DFT results

When tetragonal Tb<sub>2</sub>Ti<sub>3</sub>Si<sub>4</sub> in P4<sub>1</sub>2<sub>1</sub>2, #92 is calculated with r²SCAN, the electronic DOS at the Fermi energy is 0.61 per eV per atom.
When orthorhombic LaCrS<sub>3</sub> in Pnma, #62 is calculated with r²SCAN, the 1D u<sub>rms</sub>(La) at 0 K is 0.035 Å, the 1D u<sub>rms</sub>(Cr) at 0 K is 0.042 Å and the 1D u<sub>rms</sub>(S) at 0 K is 0.049 Å.
We ran r²SCAN on tetragonal ZrNb<sub>2</sub>Mn<sub>3</sub> in P4/mmm, #123 (remark: metallic, and in good metals electrons carry most of the heat) and found that its B/G is 2.54, its compressional wave velocity is 4.36 km s⁻¹, its transverse acoustic velocity is 2.21 km s⁻¹, its average sound velocity is 2.48 km s⁻¹, its Debye characteristic temperature is 289 K and its amorphous limit of the lattice thermal conductivity is 0.75 W/mK.
We ran r²SCAN on an Y<sub>3</sub>Si<sub>5</sub>/Si(001) Schottky contact, with Sr segregated at the interface and found that its interfacial energy per unit area (γ<sub>int</sub>) is 0.72 J/m².
When orthorhombic MgCd<sub>2</sub>S<sub>3</sub> in Imm2, #44 is calculated with r²SCAN, the electron polaron coupling constant α is 0.724, the binding energy of the electron polaron is 29 meV, the e⁻ polaron eff. mass is 0.24 mₑ, the hole Fröhlich coupling constant is 1.51, the hole-polaron binding energy E<sub>b</sub> is 60 meV and the mean LO phonon frequency ω<sub>LO</sub> is 39 meV.
We ran HSE on orthorhombic In<sub>2</sub>HfTeO<sub>8</sub> in Cmmm, #65 and found that its computed band gap is 3.01 eV.
We ran r2SCAN+U on Mn2FeNbO6 in R3 (at 300 K) and found that its median free path ℓ of the phonons that carry heat is 33 nm, its median speed of heat-carrying phonons is 3.5 km s⁻¹ and its median heat-carrier lifetime is 8.0 ps.
When a β-Ga<sub>0.75</sub>Al<sub>1.25</sub>O<sub>3</sub>/β-Al<sub>1.25</sub>In<sub>0.25</sub>Ga<sub>0.5</sub>O<sub>3</sub> heterostructure grown on β-Al<sub>0.5</sub>Ga<sub>1.5</sub>O<sub>3</sub>(010) is calculated with a dielectric-dependent hybrid+SOC, the conduction band offset (β-Al1.25In0.25Ga0.5O3 relative to β-Ga0.75Al1.25O3) is -0.578 eV, the computed bandgap of β-Ga0.75Al1.25O3 is 6.53 eV and the computed bandgap of β-Al<sub>1.25</sub>In<sub>0.25</sub>Ga<sub>0.5</sub>O<sub>3</sub> is 6.02 eV.
We ran r²SCAN on tetragonal Sc<sub>2</sub>InSn<sub>3</sub> in I4<sub>1</sub>/amd, #141 and found that its volume-specific absorption cross-section σ<sub>abs</sub>/V of a small sphere in H₂O (400–700 nm) is 13 μm²/μm³ and its volume-specific absorption cross-section σ<sub>abs</sub>/V of a small sphere in H₂O (700–1350 nm) is 4.2 μm²/μm³.
When orthorhombic Pt<sub>3</sub>RuNi<sub>4</sub> in Pmm2, #25 is calculated with HSE, the net spin moment is 0.65 μB/atom.
When rhombohedral BaAs<sub>2</sub>Te<sub>4</sub> in R-3m, #166 is calculated with rVV10, the minimum optical phonon frequency ω<sub>min</sub> at the Γ point (imaginary modes negative) is 28.75 cm⁻¹.
When trigonal GdAg<sub>2</sub>CrO<sub>4</sub> in P-3m1, #164 is calculated with HSE, the largest sphere-integrated Gd moment magnitude is 6.84 Bohr magnetons and the largest sphere-integrated Cr moment magnitude is 2.62 Bohr magnetons.
We ran r²SCAN on CsTlCO3 in C2/m and found that its mean Bader atomic volume of cesium is 37.5 Å3, its mean Bader atomic volume of thallium is 35.6 Å3, its mean Bader atomic volume of carbon is 3.7 Å3 and its mean Bader atomic volume of oxygen is 16.5 Å3.
We ran r²SCAN on orthorhombic MgZnGa in Amm2, #38 and found that its n(Zn 3d) per atom summed over filled states is 10, its normalized first moment of the occupied Zn 3d projected density of states about E<sub>F</sub> is -7.69 eV, its n(Ga 4s) per atom summed over filled states is 1.6, its normalized first moment of the occupied Ga 4s projected density of states about E<sub>F</sub> is -6.57 eV, its n(Ga 4p) per atom summed over filled states is 3.5 and its normalized first moment of the occupied Ga 4p projected density of states about E<sub>F</sub> is -2.83 eV.
We ran r²SCAN on monoclinic Ti<sub>4</sub>NbN in C2/c, #15 and found that its C46 is -0.4 GPa.
We ran r²SCAN on orthorhombic SrCaPd<sub>2</sub>Zn in Imm2, #44 and found that its spectral width of the indefinite-permittivity range is 0.00 eV and its interband ε<sub>2</sub> averaged over 800–2500 nm is 26.
When orthorhombic SrAg<sub>5</sub>In<sub>2</sub> in Immm, #71 is calculated with r²SCAN, the plasma frequency is 5.42 eV, the Fermi velocity v<sub>F</sub> (rms) is 8.45 ×10⁵ m/s, the resistivity–mean free path product (ρλ) is 14.8 ×10⁻¹⁶ Ω m², the min. plasma freq. is 5.05 eV, the maximum plasma energy ħω_p is 5.68 eV and the best-axis ρλ is 13.6 ×10⁻¹⁶ Ω m².
When defect chalcopyrite CdAl<sub>2</sub>Se<sub>4</sub> in I-4, #82 is calculated with r2SCAN and r2SCAN+rVV10 (remark: signs depend on the cell's orientation), the electronic part of the linear electro-optic coefficient r<sub>41</sub> is 1.99 pm/V, the electronic part of the linear electro-optic coefficient r<sub>63</sub> is 1.95 pm/V, the electronic part of the linear electro-optic coefficient r<sub>51</sub> is 0.43 pm/V and the electronic part of the linear electro-optic coefficient r<sub>13</sub> is 0.42 pm/V.
We ran HSE on monoclinic Se<sub>3</sub>S<sub>2</sub> in Cc, #9 and found that its high-frequency relative permittivity is 4.84, its refractive index (RI) is 2.20, its birefringence δ is 0.491, its below-bandgap Fresnel reflectance is 0.141 and its high-frequency polarizability α<sub>∞</sub> is 21.8 Å³ per formula unit.
We ran r2SCAN+rVV10 on triclinic C<sub>16</sub>H<sub>6</sub>AuCuF<sub>10</sub>N<sub>2</sub> in P1, #1 and found that its n(N 2p) per atom summed over filled states is 3.7, its occupied N 2p band centre relative to the VBM is -5.51 eV, its n(H 1s) per atom summed over filled states is 0.6, its occupied H 1s band centre relative to the VBM is -6.36 eV, its n(F 2p) per atom summed over filled states is 5.3 and its occupied F 2p band centre relative to the VBM is -6.77 eV.
When monoclinic Fr<sub>5</sub>KH<sub>6</sub> in C2/m, #12 is calculated with HSE, the computed minimum direct band gap is 2.89 eV, the computed electronic band gap E<sub>g</sub> with SOC included is 2.83 eV and the computed lowest direct energy gap with spin–orbit effects is 2.85 eV.
When tetragonal ScRhPtSn in I-4m2, #119 (biaxially strained by +4.5% in the (110) plane, cell otherwise fixed) is calculated with MVS, the near-Fermi-level density of states (DOS, window half-width ≈ 0.2 eV) is 0.478 states/eV per atom and the mean Fermi speed is 2.653 10⁵ m/s.
We ran r²SCAN on orthorhombic ordered Hf<sub>0.5</sub>Ti<sub>0.5</sub>O<sub>2</sub> in Cmmm, #65 and found that its EFG tensor eigenvalue V<sub>zz</sub> for Hf is -11.9 ×10²¹ V/m², its Hf quadrupolar asymmetry parameter η<sub>Q</sub> is 0.03, its absolute value of the nuclear quadrupole coupling constant of hafnium is 969 MHz, its position of the highest-frequency peak in the hafnium NQR spectrum is 208 MHz, its EFG tensor eigenvalue V<sub>zz</sub> for Ti is 3.75 ×10²¹ V/m² and its Ti quadrupolar asymmetry parameter η<sub>Q</sub> is 0.11.
When trigonal Li<sub>3</sub>AgLu<sub>4</sub>Te<sub>8</sub> in P-3m1, #164 is calculated with r2SCANh, the computed E<sub>g</sub> (direct) is 1.714 eV and the median energy of optical excitations is 5.116 eV.